{"compound": "HoCo₄Ni", "space_group": "P6̄m2", "method": "r2SCAN", "volume per atom [Å³ per atom]": 14}
{"compound": "AlB2P2As", "space_group": "C2", "system": "(100) surface, 5.1 Å film", "method": "r2SCAN", "surface ionization potential (IP) [eV]": 5.2}
{"compound": "Cd₂Mg₂S₃Se", "space_group": "Pmm2", "method": "r2SCAN", "remark": "without LO-TO splitting", "highest-frequency Γ mode without LO–TO splitting [cm⁻¹]": 372}
{"compound": "In2SnTeO8", "space_group": "Cmmm", "method": "HSE06", "maximum distance from Sn to its first-shell neighbors [Å]": 2.143}
{"compound": "ScAgHfS4", "space_group": "Imma", "system": "-2% uniaxial strain along [010]", "method": "LMBJ", "theoretical band-gap energy [eV]": 1.5}
{"compound": "Cd4Al6PoO12", "space_group": "I-43m", "method": "r2SCAN", "mean Bader charge on cadmium atoms [e]": 1.14, "mean Bader charge on aluminum atoms [e]": 2.57, "mean Bader charge on polonium atoms [e]": -0.51, "mean Bader charge on oxygen atoms [e]": -1.62}
{"compound": "Mg₂Cd₃Se₅", "space_group": "I4̄m2", "method": "HSE06", "optical dielectric constant": 5.22, "optical index n": 2.29, "Δn": 0.011, "optical reflectivity at photon energies below E_g": 0.153, "α_e [Å³ per formula unit]": 38.3}
{"compound": "KHfS₂", "space_group": "R3̄m", "method": "PET-OMAD-S (machine-learned potential)", "Hill-averaged shear modulus G_H [GPa]": 37.06, "E_Hill [GPa]": 93.10, "elastic stiffness c11 [GPa]": 119.4, "elastic stiffness c12 [GPa]": 34.46, "elastic stiffness c13 [GPa]": 40.39, "elastic stiffness c33 [GPa]": 103.4}
{"compound": "Na₂MgP₂O₇", "space_group": "R32", "method": "r2SCAN", "m* of holes parallel to the (001) plane [m0]": 3.4, "hole effective mass along the c axis [m0]": 3.4}
{"compound": "NiAgCu2", "space_group": "P4/mmm", "method": "PBEsol", "DOS within ~0.4 eV of E_F [states/eV per atom]": 0.722}
{"compound": "YRhAl₃", "space_group": "Pnma", "method": "r2SCAN", "real permittivity ε′ at 633 nm": -3.9, "absorptive part ε_2 of the complex permittivity for 633 nm light": 13}
{"compound": "Li2Cd3O4", "space_group": "C2/m", "method": "r2SCAN", "total magnetic moment per atom [Bohr magnetons per atom]": 0.0}
{"compound": "CdBr₂", "system": "two-dimensional (2D) nanosheet, in-plane uniaxial ε = +2%, ⊥ shortest lattice translation, other dimensions kept constant", "method": "LDA", "theoretical band-gap energy [eV]": 3.3}
{"compound": "C₁₀H₁₀Cl₁₀Cu₃N₂", "space_group": "P1̄", "method": "HSE06", "magnitude of the largest Cu magnetic moment within atomic spheres [Bohr magnetons]": 0.66, "magnitude of the largest Cl magnetic moment within atomic spheres [Bohr magnetons]": 0.13}
{"compound": "CaAu₇In₂Si₂", "space_group": "C2/m", "method": "r2SCAN", "theoretical band-gap energy [eV]": 0.0}
{"compound": "bcc W(110) grown on CdZnTe₂(100) [zincblende (110)]", "method": "r2SCAN+rVV10", "remark": "this method failed a lab check: work of separation", "work of separation (WoS) [J m⁻²]": 1.86}
{"compound": "SrCaSn2", "space_group": "P4/mmm", "method": "r2SCAN", "CIE L*": 78, "a* coordinate in CIELAB color space": 5, "b* (CIELAB color)": 14, "CIE 1976 a,b chroma": 14}
{"compound": "Ga3B2P5", "space_group": "Imm2", "method": "BLYP", "hole effective mass (harmonic mean over directions) [m0]": 0.253}
{"compound": "CaF₂(110)/YScO₃(100) heterojunction", "method": "r2SCAN+rVV10 with HSE06 band edges", "VBM of CaF₂ relative to YScO₃ [eV]": -3.09, "CBM of CaF₂ relative to YScO₃ [eV]": 0.0953}
{"compound": "Sr2YAgSe4", "space_group": "P2/m", "system": "at 4 GPa", "method": "r2SCAN", "frequency of the lowest Γ-point optical mode (negative values denote imaginary frequencies) [cm⁻¹]": 34.96, "orientationally averaged electronic relative permittivity ε_r,∞": 6.266, "long-wavelength index of refraction (isotropic average)": 2.503}
{"compound": "BaSeO₄", "space_group": "P2₁/c", "method": "r2SCAN", "G-modulus [GPa]": 23.6, "modulus of elasticity in tension [GPa]": 61.5, "Poisson ratio (ν)": 0.30, "ρ_calc [g/cm3]": 4.68, "bulk modulus −V(∂P/∂V) [GPa]": 51.2, "universal anisotropy factor A_U": 0.90}
{"compound": "chalcopyrite ZnSiP₂", "space_group": "I4̄2d", "measured": "formation enthalpy -123.9 kJ/mol", "method": "vdW-DF-cx", "ΔH_f [eV/atom]": -0.3}
{"compound": "Ba₂OS", "space_group": "Pmn2₁", "method": "r2SCAN+rVV10", "C44 [GPa]": 19.3, "C55 [GPa]": 18.4, "C66 [GPa]": 28.8}
{"compound": "Ag₂Mn₄GeTe₃ (103) surface", "space_group": "P4̄m2", "method": "r2SCAN+rVV10", "surface formation energy [J m⁻²]": 0.4}